{"compound": "rhombohedral RhFeSr₃O₆", "space_group": "No. 167", "method": "HSE06", "calculated electronic band gap [eV]": 2.7}